Calculated properties

At the DFT-PBEsol level, CrHf2N3 (Immm) (remark: another spin order may be lower) shows a net magnetic moment of 2.16 μB per formula unit.

According to hybrid DFT (HSE06), GaInAg2O4 (P2/m) has a net magnetic moment of 0.00 μB per formula unit.